Simulation summary

[DFT-r2SCAN] Y2Cu2B2CN [P4mm, no. 99]: density of states at the Fermi energy = 0.22 per eV per atom
[DFT-r2SCAN] Pt5CuZn4 [P4/mmm, no. 123]: density of states at the Fermi energy = 0.26 per eV per atom
[DFT-r2SCAN] CaCu3Ga5 [Cmcm]: density of states at the Fermi energy = 0.28 per eV per atom
[DFT-r2SCAN] Hf2Al3Si2 [C2/m, no. 12]: density of states at the Fermi energy = 0.40 per eV per atom
[DFT-r2SCAN] Ca2Mg3Zn3Ge3 [P-62m, no. 189]: density of states at the Fermi energy = 0.22 per eV per atom
[DFT-r2SCAN] Ta4MoFe [P4/mmm, no. 123]: density of states at the Fermi energy = 0.57 per eV per atom
[DFT-r2SCAN] Gd3Pt2Tl3 [P-62m, no. 189]: density of states at the Fermi energy = 0.52 per eV per atom
[r2SCAN+rVV10] CaCuBi2 [P4/nmm, no. 129]: density of states at the Fermi energy = 0.39 per eV per atom
[r2SCAN+rVV10] ZrBi4 [I-42m, no. 121]: density of states at the Fermi energy = 0.53 per eV per atom
[DFT-r2SCAN] YZrIn2 [P4/mmm, no. 123]: density of states at the Fermi energy = 0.65 per eV per atom
[r2SCAN+rVV10] Sn4SbTe7 [P-3m1, no. 164]: density of states at the Fermi energy = 0.45 per eV per atom
[DFT-r2SCAN] Sc2PdCu [Fm-3m, no. 225]: density of states at the Fermi energy = 0.68 per eV per atom
[DFT-r2SCAN] Y5CuAu4 [P4/mmm, no. 123]: density of states at the Fermi energy = 0.51 per eV per atom
[DFT-r2SCAN] LaRu2Ge2 [I4/mmm, no. 139]: density of states at the Fermi energy = 0.38 per eV per atom
[DFT-r2SCAN] Mg12In3Sn [P4/mmm]: density of states at the Fermi energy = 0.38 per eV per atom
[DFT-r2SCAN] Sr3Cu2IrO9 [P-3m1, no. 164]: density of states at the Fermi energy = 0.17 per eV per atom